Ge3 Si2 Sn1 in I-4m2 / PBEsol / conventional cell volume (Z = 2): 282.9 Å³ / volume per atom: 23.57 Å³
AcTe2 in P4/nmm / r2SCAN+rVV10 / conventional cell volume: 207.0 Å³ / number of atoms in the cell: 6 / volume per atom: 34.50 Å³